- CrFeRh (I4mm): r2SCAN L* (CIELAB colour) 83, a* value 3, b* value 3, C* 4
- Sr3Zn3Al8 (Immm): r2SCAN L* (CIELAB colour) 83, a* value 1, b* value -1, C* 1
- ScZnGa (P-6m2): r2SCAN L* (CIELAB colour) 74, a* value 1, b* value 5, C* 5
- Zr4MoNi (F-43m): r2SCAN L* (CIELAB colour) 80, a* value 1, b* value 1, C* 1
- Y2NiGe4 (Amm2): r2SCAN L* (CIELAB colour) 77, a* value -2, b* value 2, C* 3
- La5GeS4 (I4/m): r²SCAN+rVV10 L* (CIELAB colour) 57, a* value 4, b* value 1, C* 5
- MgZrRh4Zn2 (P4/mmm): r2SCAN L* (CIELAB colour) 78, a* value 2, b* value 2, C* 3
- Ca2Ni3GaSi4 (P-4m2): r2SCAN L* (CIELAB colour) 72, a* value 2, b* value 2, C* 3
- ScPd6Pb (P4/mmm): r2SCAN L* (CIELAB colour) 82, a* value -1, b* value -2, C* 2
- La2Nb2O5Se2 (I4/mmm): r2SCAN L* (CIELAB colour) 42, a* value -3, b* value -12, C* 12
- LaPd2SnSb (P4/nmm): r2SCAN L* (CIELAB colour) 74, a* value 1, b* value 7, C* 7
- Mg2Ag6Ga (P42/mnm): r2SCAN L* (CIELAB colour) 87, a* value 2, b* value 2, C* 3